First-principles data

| Compound | Space group | Case | Theory | Result |
|---|---|---|---|---|
| trigonal YMn₂O₆ | P3̄1m, No. 162 | - | BEEF-vdW | mean density of states in a window of roughly ±0.2 eV centred on EF 0.562 states/eV per atom; spin polarization P close to the Fermi level 100 %; maximum site-projected spin moment 2.491 μ_B |
| monoclinic Ca₄AgAs | P2/m, No. 10 | - | r2SCAN+D3(BJ) | frequency of the lowest Γ-point optical mode (negative values denote imaginary frequencies) 40.97 1/cm |
| orthorhombic CsLiLa₂O₄ | Cmcm, No. 63 | - | DFT-r2SCAN | Pugh's ductility index (B/G) 2.23; longitudinal elastic wave velocity (vl) 4.73 km/s; transverse sound velocity 2.51 km/s; average sound speed v_avg 2.80 km/s; Debye temperature 320 K; κ_min 0.80 W/(m K) |
| cementite-type Cr₃C | - | (010) facet, 16.5 Å film | DFT-r2SCAN | work function Φ 4.2 eV |
| monoclinic FeCoSi₂ | P2₁, No. 4 | - | DFT-r2SCAN | C44 153 GPa; C55 153 GPa; C66 152 GPa; C15 2.0 GPa; C25 -2.1 GPa; C35 -0.6 GPa |
| orthorhombic TaNiRhPd | Pmmm, No. 47 | - | DFT-r2SCAN | interband part of Im ε(ω) at a photon energy of 3 eV 32; interband part of Im ε(ω) at a photon energy of 5 eV 7.5 |
| Sr2BiSbO6 | P21/c | - | DFT-r2SCAN | E_form -2.2 eV per atom |
| LuFeAl2 | Cmcm | - | DFT-r2SCAN | shear modulus G 55 GPa; elastic modulus (E) 139 GPa |
| monoclinic Ba₄Pt₂Zn | Cm, No. 8 | - | DFT-r2SCAN | shortest Pt–Zn bond length 2.67 Å; shortest Ba–Pt bond length 3.18 Å; shortest Ba–Zn bond length 3.24 Å |
| monoclinic YOF | P2₁/c, No. 14 | mobile holes (h⁺) | HSE06 + SOC | Seebeck coefficient at 900 K and a carrier concentration of 1e+18 cm⁻³ 858 uV/K; Seebeck coefficient at 900 K and a carrier concentration of 1e+19 cm⁻³ 659 uV/K; Seebeck coefficient at 900 K and a carrier concentration of 1e+20 cm⁻³ 461 uV/K; Seebeck coefficient at 900 K and a carrier concentration of 1e+21 cm⁻³ 262 uV/K |
| tetragonal BaSr₄Mg | P4/mmm, No. 123 | - | DFT-r2SCAN | reflectance dip wavelength 480 nm; R_min at the reflectivity dip 45 % |
| monoclinic Hf₂TiS₆ | C2/m, No. 12 | vanadium substitutional on Hf, in the growth that favours it most | r2SCAN+rVV10 with HSE06 band edges | defect formation energy at mid-gap 0.57 eV |
| β-La₂WO₆ | P2₁2₁2₁, No. 19 | at 300 K | DFT-r2SCAN | a-axis lattice thermal conductivity of a single 100 nm grain 0.91 W/(m K); intragrain lattice thermal conductivity along b for a grain size of 100 nm 0.73 W/(m K); κL along c in a single 100 nm grain 0.86 W/(m K) |
| HfSiO4 | I41/amd | N on O's site next to interstitial H | DFT-r2SCAN | metastable ε(3+/2+) − Ev -0.62 eV; metastable ε(2+/1+) − Ev 0.09 eV; metastable ε(1+/0) − Ev 0.45 eV |
| orthorhombic Sc₄GeCl₆ | Pbam, No. 55 | - | r2SCAN+rVV10 | electronic density of states at the Fermi level N(EF) 0.37 per eV per atom |
| orthorhombic NOBr | Pnma, No. 62 | - | DFT-HSE06 | calculated E_gap 2.4 eV |